DFT (PBEsol) gives tetragonal HgCd$_2$MgS$_4$ in I-42m, no. 121 an elastic constant C13 of 54.12 GPa, an elastic constant C33 of 73.77 GPa, an elastic constant C44 of 25.47 GPa, a median energy of the optical transitions of 5.403 eV, a Poisson's ratio (Hill average) of 0.371 and a longitudinal speed of sound in a polycrystal of 4.103 km/s. r2SCAN+D3(BJ) gives 1T-TaS$_2$ an elastic constant C13 of 12.04 GPa, an elastic constant C33 of 51.33 GPa, an elastic constant C44 of 16.07 GPa and a Poisson's ratio (Hill average) of 0.216. DFT (PBEsol) gives MgZn4S5 in I-4 an elastic constant C13 of 62.01 GPa, an elastic constant C33 of 98.26 GPa, an elastic constant C44 of 41.89 GPa, a Poisson's ratio (Hill average) of 0.322, a longitudinal speed of sound in a polycrystal of 5.520 km/s and a transverse speed of sound in a polycrystal of 2.826 km/s. optB88-vdW gives tetragonal PtMoHf$_2$ in P4/mmm, no. 123 an elastic constant C13 of 114.8 GPa, an elastic constant C33 of 285.9 GPa, an elastic constant C44 of 58.43 GPa, a Poisson's ratio (Hill average) of 0.333, a longitudinal speed of sound in a polycrystal of 4.215 km/s and a transverse speed of sound in a polycrystal of 2.108 km/s. HSEsol gives trigonal ZnCdSr$_2$O$_2$S$_2$ in P3m1, no. 156 an elastic constant C13 of 49.16 GPa, an elastic constant C33 of 94.40 GPa, an elastic constant C44 of 32.67 GPa, a Poisson's ratio (Hill average) of 0.306, a longitudinal speed of sound in a polycrystal of 4.868 km/s and a transverse speed of sound in a polycrystal of 2.572 km/s. DFT (PBEsol) gives YRuGa in P-6m2 an elastic constant C13 of 67.84 GPa, an elastic constant C33 of 128.6 GPa, an elastic constant C44 of 34.15 GPa, a Drude plasma energy (mean over directions) of 5.130 eV, a Drude plasma energy (in the basal plane) of 5.727 eV and a Drude plasma energy (along c) of 3.652 eV. DFT (PBEsol) predicts that tetragonal SnHgNa$_2$Se$_4$ in I-4, no. 82 has an elastic constant C13 of 23.89 GPa, an elastic constant C33 of 21.47 GPa, an elastic constant C44 of 11.24 GPa, a Poisson's ratio (Hill average) of 0.387, a longitudinal speed of sound in a polycrystal of 2.625 km/s and a transverse speed of sound in a polycrystal of 1.127 km/s. DFT (PBEsol) predicts that hexagonal AuMn$_3$W$_2$ in P6$_3$/mmc, no. 194 has an elastic constant C13 of 209.4 GPa, an elastic constant C33 of 475.9 GPa, an elastic constant C44 of 80.19 GPa, a largest spin moment on one atom of 0.449 μB, a Poisson's ratio (Hill average) of 0.385 and a longitudinal speed of sound in a polycrystal of 5.052 km/s.